Computed values

EuCdGeSe4 [#40] | revPBE (remark: in its own antiferromagnetic order) | net moment: 0.00 μB/atom
K2CaZr3O8 [#160] | r2SCAN | field gradient Vzz (Ca): 5.26 ×10²¹ V/m² | field gradient's asymmetry (Ca): 0.00 | quadrupole coupling size (Ca): 5.19 MHz | highest NQR line (Ca): 1.11 MHz | field gradient Vzz (Zr): 13.3 ×10²¹ V/m² | field gradient's asymmetry (Zr): 0.20
Cu2ICl [#122] | r2SCAN | hole mass (in the ab plane): 1.4 m_e | hole mass (along c): 1.5 m_e
K2TcI2Br4 [#12] | r²SCAN+rVV10 | net moment: 0.00 μB/atom
Sr5Te2S3 [#166] | HSE06 | theoretical band gap: 2.36 eV
Tl3La2ScS6 [#12] | r²SCAN+rVV10 | energy above hull: 32 meV/atom | cohesive energy: 4.85 eV/atom | density: 5.83 g/cm³ | formation energy with spin-orbit coupling: -1.633 eV/atom
Y2In9Sn [#123] | r2SCAN | interband ε2 (3 eV): 12 | interband ε2 (5 eV): 3.7
Pb6AmF15 [#160] | r2SCAN | magnetisation: 0.20 T